Sr2BiGeS5 (Cmc21) | r2SCAN+rVV10 | bulk modulus B_0 48 GPa
full-Heusler Co2VSi | r2SCAN | bulk modulus B_0 242 GPa
orthorhombic NbNiB3 (Cmcm, No. 63) | r2SCAN | bulk modulus B_0 282 GPa
Li2MgY3S6 (C2/m) | PBEsol | bulk modulus B_0 65 GPa
Cd3S2Se (Immm) | PBEsol | bulk modulus B_0 80 GPa
hexagonal Nb3PSe3 (P6_3/m, No. 176) | r2SCAN | bulk modulus B_0 85 GPa
LuNi2B2C (I4/mmm) | r2SCANh | bulk modulus B_0 205 GPa
cubic Cu7Ge (Fm-3m, No. 225) | r2SCAN | bulk modulus B_0 154 GPa
tetragonal Ca2Ir3PtGe4 (P-4m2, No. 115) | r2SCAN | bulk modulus B_0 144 GPa
wurtzite indium monoantimonide | PET-OMAD-S+D3(BJ) (machine-learned potential) | bulk modulus B_0 42 GPa; vs experiment: InSb (F-43m): bulk modulus = 46.9 GPa
NbMoO4 (Pbcn) | r2SCAN+U | bulk modulus B_0 227 GPa
tetragonal CrPt2Cd (P4/mmm, No. 123), on the lattice of CrPt2Ag | PBEsol | bulk modulus B_0 226 GPa
cubic Nb3Zn (Pm-3n, No. 223) | PET-OMat-S (machine-learned potential) | bulk modulus B_0 144 GPa
tetragonal Ti4O5 (I4/m, No. 87) | r2SCAN+U | bulk modulus B_0 180 GPa
Mg2Pt9Ni (P4/mmm) | HSE06 | bulk modulus B_0 224 GPa
monoclinic FeCo6 (C2/m, No. 12) | r2SCAN | bulk modulus B_0 204 GPa
CoNi3Al4 (Im-3m) | r2SCAN | bulk modulus B_0 174 GPa
HfCuGe2 (P4/nmm) | r2SCAN | bulk modulus B_0 131 GPa
ScCu2Ga (P63/mmc) | r2SCAN | bulk modulus B_0 116 GPa
hexagonal Mg2MnNi3 (P6_3/mmc, No. 194) | r2SCAN | bulk modulus B_0 118 GPa
tetragonal Tb2Au2In (P4/mbm, No. 127) | r2SCAN | bulk modulus B_0 90 GPa
Y2Zn2AsSbO2 (P4mm) | PBEsol | bulk modulus B_0 78 GPa
orthorhombic Ca3Au3In (Pnma, No. 62) | r2SCAN | bulk modulus B_0 57 GPa
SrLaNO (R3m) | PBEsol | bulk modulus B_0 106 GPa
TaCrPd6 (P4/mmm) | r2SCAN | bulk modulus B_0 187 GPa
TiMoCo2Ge2 (I-42d) | r2SCAN+rVV10 | bulk modulus B_0 196 GPa
rhombohedral Sr3Pd7Al2 (R-3m, No. 166) | r2SCAN | bulk modulus B_0 91 GPa
trigonal Rh5Co (P-3m1, No. 164) | r2SCAN (remark: doubtful) | bulk modulus B_0 261 GPa
triclinic BaSrPbSi3O9 (P-1, No. 2) | r2SCAN | bulk modulus B_0 60 GPa
tetragonal LiInPo2 (P-4m2, No. 115) | r2SCAN | bulk modulus B_0 24 GPa
BiSb5 (Cc) | r2SCAN+rVV10 | bulk modulus B_0 37 GPa
tetragonal Li2MnSnSe4 (I-4, No. 82) | PBEsol | bulk modulus B_0 33 GPa